SrLaMg2Rh (P4/mmm)
functional: r²SCAN
400–700 nm absorption cross section per volume of a sphere in water in the small-particle limit: 23 μm²/μm³
700–1350 nm absorption cross section per volume of a sphere in water in the small-particle limit: 10 μm²/μm³

Y4NiGe8 (Pmm2)
functional: r²SCAN
400–700 nm absorption cross section per volume of a sphere in water in the small-particle limit: 16 μm²/μm³
700–1350 nm absorption cross section per volume of a sphere in water in the small-particle limit: 6.4 μm²/μm³

PtTe5 (Cmmm)
functional: r2SCAN+rVV10
400–700 nm absorption cross section per volume of a sphere in water in the small-particle limit: 13 μm²/μm³
700–1350 nm absorption cross section per volume of a sphere in water in the small-particle limit: 1.9 μm²/μm³

monoclinic Hf4Ni3Ir (Pm)
functional: r²SCAN
400–700 nm absorption cross section per volume of a sphere in water in the small-particle limit: 14 μm²/μm³
700–1350 nm absorption cross section per volume of a sphere in water in the small-particle limit: 5.3 μm²/μm³

monoclinic Sc6C2O (C2/m)
functional: r²SCAN
400–700 nm absorption cross section per volume of a sphere in water in the small-particle limit: 22 μm²/μm³
700–1350 nm absorption cross section per volume of a sphere in water in the small-particle limit: 8.4 μm²/μm³

orthorhombic La4Rh3Cu (Pmm2)
functional: r²SCAN
400–700 nm absorption cross section per volume of a sphere in water in the small-particle limit: 14 μm²/μm³
700–1350 nm absorption cross section per volume of a sphere in water in the small-particle limit: 4.9 μm²/μm³

orthorhombic SrCuZn2Ga (Imm2)
functional: r²SCAN
400–700 nm absorption cross section per volume of a sphere in water in the small-particle limit: 24 μm²/μm³
700–1350 nm absorption cross section per volume of a sphere in water in the small-particle limit: 3.7 μm²/μm³

orthorhombic LaNi5Ge3 (Cmcm)
functional: r²SCAN
400–700 nm absorption cross section per volume of a sphere in water in the small-particle limit: 20 μm²/μm³
700–1350 nm absorption cross section per volume of a sphere in water in the small-particle limit: 5.3 μm²/μm³

orthorhombic LaBi2RuO8 (Cmmm)
functional: r²SCAN
400–700 nm absorption cross section per volume of a sphere in water in the small-particle limit: 14 μm²/μm³
700–1350 nm absorption cross section per volume of a sphere in water in the small-particle limit: 15 μm²/μm³

tetragonal Ta4Mo3Cr (P4/mmm)
functional: r²SCAN
400–700 nm absorption cross section per volume of a sphere in water in the small-particle limit: 12 μm²/μm³
700–1350 nm absorption cross section per volume of a sphere in water in the small-particle limit: 4.9 μm²/μm³

tetragonal Fe8Co (I4/mmm)
functional: r²SCAN
400–700 nm absorption cross section per volume of a sphere in water in the small-particle limit: 15 μm²/μm³
700–1350 nm absorption cross section per volume of a sphere in water in the small-particle limit: 6.3 μm²/μm³

cubic ordered Hf0.25Zr0.75P (Pm-3m)
functional: r²SCAN
400–700 nm absorption cross section per volume of a sphere in water in the small-particle limit: 21 μm²/μm³
700–1350 nm absorption cross section per volume of a sphere in water in the small-particle limit: 7.9 μm²/μm³

Sb3O2S3 (I4/mmm)
functional: r2SCAN+rVV10
400–700 nm absorption cross section per volume of a sphere in water in the small-particle limit: 13 μm²/μm³
700–1350 nm absorption cross section per volume of a sphere in water in the small-particle limit: 2.1 μm²/μm³

La4Ga2Sn5 (P2/m)
functional: r²SCAN
400–700 nm absorption cross section per volume of a sphere in water in the small-particle limit: 14 μm²/μm³
700–1350 nm absorption cross section per volume of a sphere in water in the small-particle limit: 5.0 μm²/μm³

orthorhombic Nb3GaSi (Cmmm)
functional: r²SCAN
400–700 nm absorption cross section per volume of a sphere in water in the small-particle limit: 12 μm²/μm³
700–1350 nm absorption cross section per volume of a sphere in water in the small-particle limit: 4.9 μm²/μm³

tetragonal NiRh2Ir (P4mm)
functional: r²SCAN
400–700 nm absorption cross section per volume of a sphere in water in the small-particle limit: 7.7 μm²/μm³
700–1350 nm absorption cross section per volume of a sphere in water in the small-particle limit: 1.6 μm²/μm³

orthorhombic YNi4Rh (Cmmm)
functional: r²SCAN
400–700 nm absorption cross section per volume of a sphere in water in the small-particle limit: 15 μm²/μm³
700–1350 nm absorption cross section per volume of a sphere in water in the small-particle limit: 3.9 μm²/μm³

trigonal LaMgPt2Ge2 (P-3m1)
functional: r²SCAN
400–700 nm absorption cross section per volume of a sphere in water in the small-particle limit: 20 μm²/μm³
700–1350 nm absorption cross section per volume of a sphere in water in the small-particle limit: 7.2 μm²/μm³

orthorhombic Pd6PtIn2 (Fmmm)
functional: r²SCAN
400–700 nm absorption cross section per volume of a sphere in water in the small-particle limit: 21 μm²/μm³
700–1350 nm absorption cross section per volume of a sphere in water in the small-particle limit: 4.6 μm²/μm³

tetragonal Pt6ZnIn (P4/mmm)
functional: r²SCAN
400–700 nm absorption cross section per volume of a sphere in water in the small-particle limit: 13 μm²/μm³
700–1350 nm absorption cross section per volume of a sphere in water in the small-particle limit: 4.7 μm²/μm³

orthorhombic Ag4AuGa (Amm2)
functional: r²SCAN
400–700 nm absorption cross section per volume of a sphere in water in the small-particle limit: 21 μm²/μm³
700–1350 nm absorption cross section per volume of a sphere in water in the small-particle limit: 1.8 μm²/μm³

V2Fe3 (I4/mmm)
functional: r²SCAN
400–700 nm absorption cross section per volume of a sphere in water in the small-particle limit: 9.6 μm²/μm³
700–1350 nm absorption cross section per volume of a sphere in water in the small-particle limit: 5.1 μm²/μm³

monoclinic Sc3Rh7As4 (C2/m)
functional: r²SCAN
400–700 nm absorption cross section per volume of a sphere in water in the small-particle limit: 13 μm²/μm³
700–1350 nm absorption cross section per volume of a sphere in water in the small-particle limit: 4.6 μm²/μm³

orthorhombic BaNiGe (Pnma)
functional: r²SCAN
400–700 nm absorption cross section per volume of a sphere in water in the small-particle limit: 23 μm²/μm³
700–1350 nm absorption cross section per volume of a sphere in water in the small-particle limit: 8.0 μm²/μm³

orthorhombic ScRhSn2 (Cmcm)
functional: r²SCAN
400–700 nm absorption cross section per volume of a sphere in water in the small-particle limit: 13 μm²/μm³
700–1350 nm absorption cross section per volume of a sphere in water in the small-particle limit: 5.2 μm²/μm³

orthorhombic LaMgGa (Pnma)
functional: r²SCAN
400–700 nm absorption cross section per volume of a sphere in water in the small-particle limit: 16 μm²/μm³
700–1350 nm absorption cross section per volume of a sphere in water in the small-particle limit: 4.8 μm²/μm³

tetragonal Sr2Ir3PtSb4 (P-4m2)
functional: r²SCAN
400–700 nm absorption cross section per volume of a sphere in water in the small-particle limit: 26 μm²/μm³
700–1350 nm absorption cross section per volume of a sphere in water in the small-particle limit: 6.9 μm²/μm³

tetragonal MoNi4Pt3 (I4/mmm)
functional: r²SCAN
400–700 nm absorption cross section per volume of a sphere in water in the small-particle limit: 9.6 μm²/μm³
700–1350 nm absorption cross section per volume of a sphere in water in the small-particle limit: 2.5 μm²/μm³

Nb5H4 (I4/m)
functional: r²SCAN
400–700 nm absorption cross section per volume of a sphere in water in the small-particle limit: 12 μm²/μm³
700–1350 nm absorption cross section per volume of a sphere in water in the small-particle limit: 4.5 μm²/μm³

monoclinic Y4NiTe2Se (P2/m)
functional: r2SCAN+rVV10
400–700 nm absorption cross section per volume of a sphere in water in the small-particle limit: 13 μm²/μm³
700–1350 nm absorption cross section per volume of a sphere in water in the small-particle limit: 13 μm²/μm³

monoclinic Sr5Ge5Si2 (C2/m)
functional: r²SCAN
400–700 nm absorption cross section per volume of a sphere in water in the small-particle limit: 15 μm²/μm³
700–1350 nm absorption cross section per volume of a sphere in water in the small-particle limit: 9.4 μm²/μm³

Ta2NbC3 (Immm)
functional: r²SCAN
400–700 nm absorption cross section per volume of a sphere in water in the small-particle limit: 26 μm²/μm³
700–1350 nm absorption cross section per volume of a sphere in water in the small-particle limit: 4.1 μm²/μm³